First-principles data

Mn3Ti3Te2O16 (Cm, #8)
functional: r2SCAN+U
Curie–Weiss θ: -47 K

ZnAlBS4 (I-4, #82)
functional: r2SCAN
hull distance: 28 meV/atom
cohesive energy of the solid: 4.19 eV/atom
density ρ: 2.93 g/cm³